First-principles data

r2SCAN run on Sr₃Ga₃Al₈ (space group Immm, orthorhombic) finished: single-crystal elastic constant C11 = 91.0 GPa, single-crystal elastic constant C12 = 41.5 GPa, single-crystal elastic constant C13 = 30.2 GPa, single-crystal elastic constant C22 = 80.3 GPa, single-crystal elastic constant C23 = 31.3 GPa, single-crystal elastic constant C33 = 84.4 GPa
r2SCAN+rVV10 run on SrTa₃Se₆ (space group P6₃/mcm, hexagonal) finished: single-crystal elastic constant C11 = 145 GPa, single-crystal elastic constant C12 = 40.3 GPa, single-crystal elastic constant C13 = 27.3 GPa, single-crystal elastic constant C33 = 89.4 GPa, single-crystal elastic constant C44 = 25.0 GPa
r2SCAN run on CrB-type VB (space group Cmcm) finished: single-crystal elastic constant C11 = 535 GPa, single-crystal elastic constant C12 = 130 GPa, single-crystal elastic constant C13 = 157 GPa, single-crystal elastic constant C22 = 680 GPa, single-crystal elastic constant C23 = 76.1 GPa, single-crystal elastic constant C33 = 653 GPa
r2SCAN run on SrZnAl₂ (space group Cmcm, orthorhombic) finished: single-crystal elastic constant C44 = 21.4 GPa, single-crystal elastic constant C55 = 53.0 GPa, single-crystal elastic constant C66 = 21.5 GPa
r2SCAN run on Na2HfSi2O7 (space group P-1) finished: single-crystal elastic constant C44 = 46.6 GPa, single-crystal elastic constant C55 = 45.4 GPa, single-crystal elastic constant C66 = 61.2 GPa, single-crystal elastic constant C14 = -27.5 GPa, single-crystal elastic constant C15 = 13.2 GPa, single-crystal elastic constant C16 = 11.0 GPa
r2SCAN run on Ti₄MnCo₅ (space group P4/mmm, tetragonal) finished: single-crystal elastic constant C11 = 272 GPa, single-crystal elastic constant C12 = 108 GPa, single-crystal elastic constant C13 = 104 GPa, single-crystal elastic constant C33 = 272 GPa, single-crystal elastic constant C44 = 99.1 GPa, single-crystal elastic constant C66 = 103 GPa
r2SCAN+U and HSE06 run on MnNbMoO₆ (space group P4₂nm, tetragonal) finished: single-crystal elastic constant C11 = 245 GPa, single-crystal elastic constant C12 = 153 GPa, single-crystal elastic constant C13 = 134 GPa, single-crystal elastic constant C33 = 299 GPa, single-crystal elastic constant C44 = 64.4 GPa, single-crystal elastic constant C66 = 171 GPa
r2SCAN run on Zr5In4Ga (space group P4/mmm) finished: single-crystal elastic constant C11 = 173 GPa, single-crystal elastic constant C12 = 63.5 GPa, single-crystal elastic constant C13 = 72.6 GPa, single-crystal elastic constant C33 = 158 GPa, single-crystal elastic constant C44 = 82.9 GPa, single-crystal elastic constant C66 = 32.6 GPa
r2SCAN run on Zr₂Cu₇ (space group C2/m, monoclinic) finished: single-crystal elastic constant C46 = 9.0 GPa
r2SCAN run on CaScSe2 (space group P4/nmm) finished: single-crystal elastic constant C11 = 122 GPa, single-crystal elastic constant C12 = 60.2 GPa, single-crystal elastic constant C13 = 20.1 GPa, single-crystal elastic constant C33 = 146 GPa, single-crystal elastic constant C44 = 30.9 GPa, single-crystal elastic constant C66 = 68.7 GPa
r2SCAN+U run on Cs₂MnO₄ (cesium manganate) (space group Pnma, orthorhombic) finished: single-crystal elastic constant C11 = 43.1 GPa, single-crystal elastic constant C12 = 18.5 GPa, single-crystal elastic constant C13 = 17.3 GPa, single-crystal elastic constant C22 = 42.6 GPa, single-crystal elastic constant C23 = 17.0 GPa, single-crystal elastic constant C33 = 40.0 GPa
r2SCAN run on Sc10Sn3Sb3 (space group P-62m) finished: single-crystal elastic constant C11 = 157 GPa, single-crystal elastic constant C12 = 59.3 GPa, single-crystal elastic constant C13 = 36.7 GPa, single-crystal elastic constant C33 = 135 GPa, single-crystal elastic constant C44 = 51.0 GPa
r2SCAN+rVV10 run on C₁₆H₁₈N₄Na₂O₁₂V₂ (space group P1̄, triclinic) finished: single-crystal elastic constant C45 = 4.1 GPa, single-crystal elastic constant C46 = -1.7 GPa, single-crystal elastic constant C56 = 1.7 GPa
r2SCAN run on Sc2MoCr (space group P4mm) finished: single-crystal elastic constant C11 = 176 GPa, single-crystal elastic constant C12 = 12.7 GPa, single-crystal elastic constant C13 = 48.5 GPa, single-crystal elastic constant C33 = 116 GPa, single-crystal elastic constant C44 = 44.2 GPa, single-crystal elastic constant C66 = 24.0 GPa
r2SCAN+rVV10 run on C10H12S4 (space group P-1) finished: single-crystal elastic constant C11 = 35.9 GPa, single-crystal elastic constant C12 = 3.5 GPa, single-crystal elastic constant C13 = 13.9 GPa, single-crystal elastic constant C22 = 25.4 GPa, single-crystal elastic constant C23 = 6.4 GPa, single-crystal elastic constant C33 = 20.8 GPa
r2SCAN run on MgZr2N3 (space group Pnma) finished: single-crystal elastic constant C44 = 162 GPa, single-crystal elastic constant C55 = 165 GPa, single-crystal elastic constant C66 = 167 GPa